Formula & Space group & Method & Result \\
\hline
SrLaCuSe3 & Pnma & r2SCAN meta-GGA & unit-cell volume (Z = 4) 606.0 Å³; volume per atom 25.25 Å³ \\
K3Ca2Mo2O8(AsO4) & C2/c & r2SCAN meta-GGA & unit-cell volume (80 atoms) 1338 Å³ \\
Ga2AsTe & P-3m1 & r2SCAN+rVV10 & unit-cell volume (Z = 2) 212.5 Å³ \\
NaBaAgSnS4 & I-4 & r2SCAN meta-GGA & unit-cell volume 413.5 Å³; number of formula units Z 2 \\
AgCu2Al & F-43m & DFT (PBEsol) & unit-cell volume (Z = 4) 216.8 Å³ \\
titanium(IV) oxide & P42/nmc & PW91 & unit-cell volume 60.96 Å³; number of formula units Z 2 \\
KTiO3 & C2/m & MACE-MPA-0 (machine-learned potential) & unit-cell volume (20 atoms) 257.0 Å³ \\
BaAu2 & I41/amd & r2SCAN meta-GGA & unit-cell volume (Z = 4) 349.2 Å³ \\
LuCoC2 & Amm2 & r2SCAN+rVV10 & unit-cell volume 89.34 Å³; number of formula units Z 2 \\
Co3NiSi4 & R3 & DFT (PBEsol) & unit-cell volume (hexagonal axes) 255.8 Å³; number of formula units Z 3; volume per atom 10.66 Å³ \\
W6MoN7 & Cm & DFT (PBE) & unit-cell volume 288.9 Å³; number of formula units Z 2 \\
ordered Mg0.5Zn0.5Sn2O5 & Amm2 & r2SCAN meta-GGA & unit-cell volume 418.3 Å³; number of atoms in the cell 32 \\
KLiZnTe2 & I-4m2 & WC & unit-cell volume (10 atoms) 277.1 Å³; volume per atom 27.71 Å³ \\
CaPtGa4 & Cmcm & r2SCAN meta-GGA & unit-cell volume 443.3 Å³; number of atoms in the cell 24 \\
Ta2Sn3S10 & P-3m1 & r2SCAN+D3(BJ) & unit-cell volume 321.9 Å³; number of formula units Z 1 \\
SrGaSiH & P3m1 & PET-OMAD-S (machine-learned potential) & unit-cell volume 72.16 Å³; number of formula units Z 1 \\
C16H24I4CuN2 & C2 & rVV10 & unit-cell volume (Z = 2) 1142 Å³ \\
InAl3As4 & R3m & r2SCAN meta-GGA & unit-cell volume (hexagonal axes) 580.8 Å³; number of formula units Z 3 \\
In2PAs & P-4m2 & PET-MAD-S 1.6 (machine-learned potential) & unit-cell volume 216.3 Å³; number of formula units Z 2; volume per atom 27.04 Å³ \\
Mg2PtRhCu4 & I4/mmm & HSEsol & unit-cell volume (Z = 2) 211.5 Å³; volume per atom 13.22 Å³ \\
Cu2In & C2/m & DFT (PBEsol) & unit-cell volume (12 atoms) 177.1 Å³ \\
sodium fluoride & F-43m & r2SCAN meta-GGA & unit-cell volume 129.8 Å³; number of formula units Z 4 \\
GaAlP2 & C2/m & r2SCAN meta-GGA & unit-cell volume (16 atoms) 331.6 Å³ \\
barite-type barium beryllium fluoride & - & r2SCAN meta-GGA & unit-cell volume 328.8 Å³; number of formula units Z 4 \\